Simulation summary

CrAsTe (P213) was studied in PET-OMat-S (machine-learned potential), where its conventional cell volume (Z = 4) equals 261.7 Å³.
Within DFT-r2SCAN, BaAl2ZrO6 (No. 60) is found to have a conventional cell volume (Z = 4) of 535.6 Å³ and a volume per atom of 13.39 Å³.
Within PET-OMAD-S (machine-learned potential), alpha-Cs3Sb2Cl9 (No. 150) is found to have a conventional cell volume (Z = 1) of 456.7 Å³.
Au2AgIn (No. 123) was studied in DFT-PBEsol, where its conventional cell volume equals 72.87 Å³, its number of atoms in the cell equals 4 and its volume per atom equals 18.22 Å³.
TaMn2 (P63/mmc) was studied in vdW-DF2, where its conventional cell volume (Z = 4) equals 167.4 Å³.
Within DFT-r2SCAN, Y3VCo8 (No. 160) is found to have a conventional cell volume (hexagonal axes) of 538.6 Å³ and a number of formula units Z of 3.
BaN (C2/m) was studied in rev-vdW-DF2, where its conventional cell volume equals 235.8 Å³ and its number of atoms in the cell equals 8.
L12 TiRh3 was studied in r2SCAN0, where its conventional cell volume equals 54.36 Å³ and its number of atoms in the cell equals 4.
BaP (Pbca) was studied in r2SCAN+rVV10, where its conventional cell volume (Z = 8) equals 517.8 Å³.
Within PBE+D3(BJ), zinc-blende ZnS (No. 216) is found to have a conventional cell volume (8 atoms) of 155.4 Å³.
Within rVV10, Nb10Se3O (No. 38) is found to have a conventional cell volume (Z = 2) of 530.2 Å³.
Within PET-OMat-S (machine-learned potential), BaSr3Pd (No. 107) is found to have a conventional cell volume of 483.8 Å³ and a number of atoms in the cell of 10.
Within rev-vdW-DF2, PrB6 (Pm-3m) is found to have a conventional cell volume (Z = 1) of 70.63 Å³.
Within r2SCAN+rVV10, LiRhAl2 (No. 225) is found to have a conventional cell volume (16 atoms) of 214.1 Å³.
Within DFT-r2SCAN, SrNiZnGe2 (I-4m2) is found to have a conventional cell volume of 185.6 Å³, a number of atoms in the cell of 10 and a volume per atom of 18.56 Å³.
Within DFT-HSE06, SrLiP (No. 194) is found to have a conventional cell volume of 132.4 Å³, a number of atoms in the cell of 6 and a volume per atom of 22.07 Å³.